{"formula": "Sm3AlS6", "sg": "Cmc21", "xc": "BEEF-vdW", "cell volume (40 atoms) [Å³]": 978.8, "volume per atom [Å³]": 24.47}
{"formula": "ordered W0.5Mo0.5O3", "sg": "R3m", "xc": "r²SCAN", "cell volume (hexagonal axes) [Å³]": 338.0, "number of atoms in the cell": 24}
{"formula": "Ta8Te3", "sg": "R-3m", "xc": "rev-vdW-DF2", "cell volume (hexagonal axes, Z = 3) [Å³]": 652.0}
{"formula": "Ca5In2Sb6", "sg": "Pbam", "xc": "r2SCAN+rVV10", "cell volume [Å³]": 785.2, "number of formula units Z": 2}
{"formula": "Pb2CeWS6", "sg": "P4/mmm", "xc": "PBEsol", "cell volume [Å³]": 250.2, "number of atoms in the cell": 10}
{"formula": "orthorhombic palladium monosilicide", "xc": "PET-OMat-S (machine-learned potential)", "cell volume [Å³]": 120.4, "number of formula units Z": 4}
{"formula": "InAlW2O8", "sg": "P-3m1", "xc": "HSE06", "cell volume [Å³]": 203.7, "number of atoms in the cell": 12}
{"formula": "Li2PtSb", "sg": "F-43m", "xc": "r2SCAN+rVV10", "cell volume [Å³]": 248.3, "number of atoms in the cell": 16}
{"formula": "W2O3S3", "sg": "Cmm2", "xc": "PET-MAD-S 1.6 (machine-learned potential)", "cell volume (16 atoms) [Å³]": 393.9}
{"formula": "NaLuRhSb", "sg": "P-42m", "xc": "PBEsol", "cell volume (Z = 4) [Å³]": 323.2, "volume per atom [Å³]": 20.20}
{"formula": "Sn2S2SeTe", "sg": "P3m1", "xc": "LDA", "cell volume [Å³]": 148.8, "number of formula units Z": 1, "volume per atom [Å³]": 24.80}
{"formula": "K3Sb (potassium antimonide)", "sg": "P63/mmc", "xc": "PBEsol", "cell volume [Å³]": 332.2, "number of formula units Z": 2}
{"formula": "ordered Sr0.5Ca0.5O2", "sg": "C2", "xc": "r2SCANh", "cell volume (12 atoms) [Å³]": 165.4}
{"formula": "In3VO4", "sg": "Imm2", "xc": "PET-OMat-S (machine-learned potential)", "cell volume (Z = 2) [Å³]": 326.8, "volume per atom [Å³]": 20.43}
{"formula": "Sr2TaSnO6", "sg": "P4/mmm", "xc": "PBEsol", "cell volume (10 atoms) [Å³]": 140.3}
{"formula": "HfTa2Zr3N6", "sg": "P-6m2", "xc": "optB86b-vdW", "cell volume [Å³]": 136.9, "number of atoms in the cell": 12}
{"formula": "CaC2 (calcium carbide)", "sg": "I4/mmm", "xc": "r²SCAN", "cell volume [Å³]": 95.58, "number of formula units Z": 2}
{"formula": "In2Ga2B4AsP7", "sg": "P1", "xc": "MACE-MPA-0+D3(BJ) (machine-learned potential)", "cell volume (16 atoms) [Å³]": 264.0}
{"formula": "YSi2 (yttrium disilicide)", "sg": "Cmmm", "xc": "r²SCAN", "cell volume (24 atoms) [Å³]": 468.0}
{"formula": "PdCu2Sb2", "sg": "P-3m1", "xc": "r2SCAN+rVV10", "cell volume [Å³]": 91.65, "number of formula units Z": 1}
{"formula": "NaLaZr2O6", "sg": "C2/c", "xc": "MACE-MPA-0 (machine-learned potential)", "cell volume (40 atoms) [Å³]": 700.9, "volume per atom [Å³]": 17.52}
{"formula": "Si3As2", "sg": "C2/m", "xc": "r²SCAN", "cell volume (20 atoms) [Å³]": 454.6}
{"formula": "TiO2 (titanium dioxide)", "sg": "P6422", "xc": "rigid-ion Morse (force field)", "cell volume [Å³]": 172.7, "number of formula units Z": 3}
{"formula": "Kr", "sg": "Fm-3m", "xc": "r2SCAN+D3(BJ)", "cell volume (4 atoms) [Å³]": 185.3, "volume per atom [Å³]": 46.33}
{"formula": "Sr3Ni3Ga4", "sg": "C2/m", "xc": "r²SCAN", "cell volume [Å³]": 446.6, "number of formula units Z": 2}
{"formula": "Na2CuPS4", "sg": "I-42m", "xc": "HSEsol", "cell volume (16 atoms) [Å³]": 341.6}
{"formula": "Tb4V2C", "sg": "Fd-3m", "xc": "PBE", "cell volume [Å³]": 2547, "number of atoms in the cell": 112, "volume per atom [Å³]": 22.74}
{"formula": "NaAlSi", "sg": "P4/nmm", "xc": "PET-OMAD-S (machine-learned potential)", "cell volume [Å³]": 123.3, "number of formula units Z": 2}
{"formula": "Sn4SSeTe2", "sg": "R-3m", "xc": "r²SCAN", "cell volume (hexagonal axes, 24 atoms) [Å³]": 693.7}
{"formula": "Fe3NiSi", "sg": "P213", "xc": "r²SCAN", "cell volume (Z = 4) [Å³]": 231.2}
{"formula": "K4AcNp3O12", "sg": "Im-3m", "xc": "r²SCAN", "cell volume [Å³]": 665.2, "number of atoms in the cell": 40}
{"formula": "pyrochlore Lu2V2O7", "xc": "r²SCAN", "cell volume [Å³]": 975.9, "number of formula units Z": 8}